First-principles data

YTaO$_4$ (yttrium tantalate) [P$\bar{4}$m2] was studied in SevenNet-l3i5 (machine-learned potential), where its unit cell volume (Z = 1) equals 69.73 Å³ and its volume per atom equals 11.62 Å³. Within DFT (PBEsol), ilmenite-type NaNbO3 [R-3] is found to have a unit cell volume (hexagonal axes) of 384.0 Å³ and a number of formula units Z of 6. RuCu$_4$Al$_5$ [P4/m] was studied in DFT (PBEsol), where its unit cell volume (Z = 1) equals 129.1 Å³ and its volume per atom equals 12.91 Å³. bridgmanite (magnesium metasilicate) was studied in r2SCAN meta-GGA, where its unit cell volume equals 162.4 Å³ and its number of formula units Z equals 4. Within r2SCAN meta-GGA, IrNiSi$_2$ [Pmm2] is found to have a unit cell volume of 50.16 Å³ and a number of formula units Z of 1. PbTaNO$_2$ [P4mm] was studied in DFT (PBEsol), where its unit cell volume equals 67.38 Å³, its number of formula units Z equals 1 and its volume per atom equals 13.48 Å³. Within r2SCAN meta-GGA, TiPd2 [I4/mmm] is found to have a unit cell volume of 91.70 Å³ and a number of atoms in the cell of 6. Ti$_2$NbN$_3$ [P$\bar{3}$m1] was studied in PET-MAD-S 1.6 (machine-learned potential), where its unit cell volume (Z = 1) equals 59.57 Å³. Within PET-OMAD-S (machine-learned potential), Ta$_7$Cu$_6$ [R$\bar{3}$m] is found to have a unit cell volume (hexagonal axes, Z = 3) of 570.2 Å³. Within DFT (PBEsol), LaSc3 [Pm-3m] is found to have a unit cell volume (Z = 1) of 105.0 Å³ and a volume per atom of 26.24 Å³. Within DFT (PBEsol), SmScSi [I4/mmm] is found to have a unit cell volume (Z = 4) of 282.3 Å³. Al$_4$As$_3$N [Pm$\bar{3}$m] was studied in PET-OMat-S (machine-learned potential), where its unit cell volume (8 atoms) equals 131.4 Å³. BiTeI (bismuth telluroiodide) [P3m1] was studied in rev-vdW-DF2, where its unit cell volume equals 114.8 Å³ and its number of atoms in the cell equals 3. PdGa$_2$ [Fm$\bar{3}$m] was studied in DFT-LDA, where its unit cell volume (12 atoms) equals 199.1 Å³. Mn2Co2C [P4/mmm] was studied in r2SCAN meta-GGA, where its unit cell volume (Z = 1) equals 56.25 Å³. TiTaAu [P4/nmm] was studied in DFT (PBEsol), where its unit cell volume equals 100.9 Å³ and its number of atoms in the cell equals 6. CAtN [R3m] was studied in DFT-LDA, where its unit cell volume (hexagonal axes) equals 228.5 Å³, its number of formula units Z equals 3 and its volume per atom equals 25.39 Å³. CuAg$_2$TeS$_3$Cl [Cm] was studied in DFT (PBEsol), where its unit cell volume (Z = 2) equals 356.7 Å³. In2Al4N5P [P3m1] was studied in PET-OMat-S (machine-learned potential), where its unit cell volume equals 165.2 Å³ and its number of atoms in the cell equals 12. Within DFT (PBE), Ga$_3$Al$_3$As$_5$P [P3m1] is found to have a unit cell volume of 278.1 Å³ and a number of formula units Z of 1. Within r2SCAN meta-GGA, BaSrPt$_4$GeSb$_3$ [I2$_1$2$_1$2$_1$] is found to have a unit cell volume of 918.4 Å³ and a number of atoms in the cell of 40. Within r2SCAN meta-GGA, K5Ba4Ru2Nb8O30 [P4/m] is found to have a unit cell volume (49 atoms) of 645.8 Å³. Within DFT (PBEsol), ordered Si$_{0.25}$Ge$_{0.75}$O$_2$ [P1] is found to have a unit cell volume (12 atoms) of 191.7 Å³. In$_2$Ga$_4$AsN$_3$Sb$_2$ [P1] was studied in r2SCAN meta-GGA, where its unit cell volume (12 atoms) equals 233.2 Å³ and its volume per atom equals 19.44 Å³.